First-principles data

Compound & Case & Method & Remark & Result \\
\hline
substitutional In on the Si site at the ZrSi(001)/Si(111) interface & 1.95×10¹⁴ per cm² & r2SCAN & the contact is strongly strained; an idealized interface; this method failed its lab check & substitutional impurity energy in the bulk of the silicon, referenced to the principal interfacial site 0.92 eV; substitutional dopant energy in the sixth silicon atomic layer from the interface, referenced to the primary interface site 0.87 eV; relative energy (Si site in the 3rd Si atomic layer vs. main interface site) 0.58 eV; E(Si site, 2nd atomic layer of Si) − E(main interface site) 0.00 eV; total energy with the impurity replacing Si in the first atomic layer of Si minus that with it at the main interface site 0.20 eV; dopant energy on the Si sublattice deep inside ZrSi, relative to the primary interface site 1.47 eV \\
substitutional Sc on the Ni site at the NiGe(010)/Ge(001) interface & 1.55×10¹⁴ per cm² & r2SCAN & another sort of site lies lower; a lone dopant may differ; an idealized interface; this method failed its lab check & dopant energy on the Ge sublattice deep inside NiGe, relative to the primary interface site 0.42 eV \\